DFT results

Crystal & Symmetry & Theory & Result \\
\hline
Co2AsPO8 & P-1, No. 2 & HSE06+D3(BJ) & cell volume V (Z = 1) 115.8 Å³; volume per atom 9.646 Å³ \\
ordered W0.875Mo0.125 & R-3m, No. 166 & r2SCAN meta-GGA & cell volume V (hexagonal axes) 762.2 Å³; number of atoms in the cell 48 \\
LiCaC2N & C2/m, No. 12 & r2SCAN meta-GGA & cell volume V 249.8 Å³; number of atoms in the cell 20 \\
rhombohedral BaTiO3 & R3m, No. 160 & DFT-LDA & cell volume V (hexagonal axes, 15 atoms) 185.9 Å³ \\